SrGeF in R-3m, No. 166 by SevenNet-l3i5 (machine-learned potential) → V/N 21.8 Å³ per atom
Cd5Se4S in I-4, No. 82 by r2SCAN → V/N 28.1 Å³ per atom
Pd5Ge in C2/m, No. 12 by r2SCAN → V/N 14.9 Å³ per atom
Co4MnS8 in C2/m, No. 12 by r2SCAN → V/N 15.6 Å³ per atom
Zr3Au2Ga in P4/mmm, No. 123 by OFR2 → V/N 18.7 Å³ per atom
ScZr3Ru4Te4 in P-43m by r2SCAN → V/N 20.8 Å³ per atom
Y6SiC2I6 in C2/m, No. 12 by rev-vdW-DF2 → V/N 28.4 Å³ per atom
Mg9CoPd2Au6 in P-31m, No. 162 by r2SCAN → V/N 16.8 Å³ per atom